Calculated properties

Formula & Space group & Method & Remark & Magnetic moment per formula unit [μB] \\
\hline
Pr2CuO4 & I4/mmm & PBEsol+SOC & other calculations of this phase find no net moment & 3.40 \\
magnesium scandium sulfide (MgSc2S4) & Cm & r2SCAN & - & 0.00 \\
Ag2Be2SnS5 & Pc & r2SCAN+rVV10 & - & 0.00 \\
Co3Cu7 & Cm & r2SCAN & another spin order may be lower & 5.34 \\
Ba4FeCuO6 & C2/m & r2SCAN+rVV10 & another spin order may be lower & 3.0 \\
CsLiBa2La4NF15 & Cmmm & r2SCAN+rVV10 & - & 0.00 \\
Ce2N2Te & P-3m1 & r2SCAN & - & 0.00 \\
Ti2Te3I & P-3m1 & r2SCAN+rVV10 & - & 1.03 \\
VF3 & Pnma & r2SCAN+U+rVV10 & - & 2.0 \\
Pb2EuI6 & P-31m & r2SCAN+rVV10 & the magnetic order is undecided & 7.00 \\
MnFeScO4 & Imma & r2SCAN & - & 0.00 \\
C40 NbSi2 & P6222 & OFR2 & - & 0.00 \\
half-Heusler NdNiBi & - & PBEsol+SOC & other calculations of this phase find no net moment & 3.01 \\
Ni3Ga2Sb4 & P4/mmm & r2SCAN+rVV10 & - & 0.00 \\
Dy3MoO7 & C222_1 & r2SCAN & 4f moments left out; the magnetic order is undecided & 1.00 \\
LiTa3B6 & P-1 & PBE & - & 0.00 \\
InGa3N4 & P-4m2 & r2SCAN & - & 0.00 \\
Pt3Cu2Ga & C2/m & r2SCAN & - & 0.00 \\
Fe6Co2PtNi & P4mm & PBEsol & another spin order may be lower & 20.54 \\
CaRhCoP2 & I-4m2 & r2SCAN-L & other calculations of this phase find no net moment & 1.07 \\
Rb2CuCl4 & Cmce & PBE & in its own antiferromagnetic order & 0.00 \\
HBO2 & Cc & r2SCAN+rVV10 & - & 0.00 \\
B27-titanium monoboride & - & r2SCAN0 & - & 0.00 \\
CaTm2O4 & Cmcm & r2SCAN & 4f moments left out & 0.00 \\
K13Na12Cl25 & C2/m & r2SCAN+rVV10 & - & 0.00 \\
GdNiSi3 & Cmmm & PBE & - & 0.00 \\
Ba3Sr2Ca4Mg3Si6O24 & P3 & r2SCAN & - & 0.00 \\
Mg2Ni2Ir11Cu3Zn2 & Pmm2 & r2SCAN & the magnetic order is undecided & 0.85 \\
KTlBi2S4 & P2/m & r2SCAN+rVV10 & - & 0.00 \\
PdV47N24 & Cm & r2SCAN & - & 0.00 \\
Pb2CrWO6 & Fm-3m & PBEsol & another spin order may be lower & 2.00 \\
Fe3PtPd2 & Pmmm & r2SCAN & - & 10.39 \\